Calculated properties

Y11Nb3O24 (P1), electrons
functional: HSE06 with spin–orbit coupling
remark: The electrons are so heavy that they may hop rather than move in bands, which the calculation assumes
(S²σ/τ)_max at T = 300 K: 2.6 ×10¹⁰ W/(m K² s)
(S²σ/τ)_max at T = 600 K: 2.1 ×10¹⁰ W/(m K² s)
(S²σ/τ)_max at T = 900 K: 1.9 ×10¹⁰ W/(m K² s)

InSbSe (C2/m)
functional: r2SCAN
formation enthalpy: -0.33 eV per atom

Sc5Co2In2Ga (P4/mbm)
functional: r2SCAN
Sc–Co nearest-neighbor distance: 2.51 angstrom
Sc–Ga nearest-neighbor distance: 2.88 angstrom
Co–In nearest-neighbor distance: 3.05 angstrom

orthorhombic Ag7S2BrCl2 (Imm2)
functional: r2SCAN
electron effective mass m_n* (density of states): 0.29 m_0
conduction band effective density of states N_c at 300 K: 3.9e+18 per cm³
CB1–CB2 separation: 1.07 eV
hole mass: 1.5 m_0
valence band DOS mass: 3.9 m_0
hole effective density of states (Nv) at 300 K: 1.9e+20 per cm³

Mg2Pd2Al (Immm), +1% uniaxial strain along [001]
functional: PET-OMAD-S (machine-learned potential)
lowest Γ-point phonon frequency excluding acoustic modes (imaginary reported as negative): 68.15 cm⁻¹

CdI2-type zirconium(IV) selenide, T/K = 600
functional: r²SCAN+rVV10
lattice component of thermal conductivity (κ_l): 3.8 W/m-K
κ_lat without phonon-isotope scattering: 3.9 W/m-K
phonon thermal conductivity κ_ph in grains of size 100 nm: 2.7 W/m-K
phonon thermal diffusivity: 2.4 mm²/s
volumetric specific heat at constant volume: 1.60 MJ/(m³ K)
heat-capacity-weighted mean anharmonic linewidth relative to frequency (%): 4.1

Rb4LiF6 (Cc)
functional: r2SCAN
average atomic basin volume of rubidium from Bader analysis: 26.5 Å3
average atomic basin volume of lithium from Bader analysis: 2.9 Å3
average atomic basin volume of fluorine from Bader analysis: 18.0 Å3

triclinic SrMn2(PO4)2 (P-1)
functional: r²SCAN+U shifted to the HSE06 gap
index of refraction at 589 nm along a principal axis tilted 28° from a: 1.67
refractive index at 589 nm at 54° to the c axis: 1.68
index of refraction at 589 nm along a principal axis tilted 41° from b: 1.68

monoclinic Ag2HgTcF8 (P2/m)
functional: r2SCAN
hole mass along the b-axis: 2.5 m_0
m*_h (8° off [101]): 31 m_0

rhombohedral Li2PdNpO6 (R3)
functional: HSE06
theoretical VBM–CBM gap: 2.35 eV

monoclinic ScTaS4 (P2/m), holes
functional: r²SCAN with spin–orbit coupling
remark: The undoped crystal's own electrons and holes change the coefficient by 10 μV/K or more up to 10¹⁸ per cm³ at 300 K, up to 10¹⁹ at 600 K and up to 10²⁰ at 900 K, and the second set's often at heavier doping and lower temperature too. Those values, of which some even have their sign reversed, hang on the gap, and on giving electrons and holes the same relaxation time. r2SCAN usually makes a gap too narrow. HSE06 gives these bands a gap of 0.70 eV
(S²σ/τ)_max at T = 300 K: 14 ×10¹⁰ W/(m K² s)
(S²σ/τ)_max at T = 600 K: 34 ×10¹⁰ W/(m K² s)
(S²σ/τ)_max at T = 900 K: 59 ×10¹⁰ W/(m K² s)

monoclinic Ba2UMg2As4 (C2/m)
functional: HSE06
theoretical VBM–CBM gap: 0.72 eV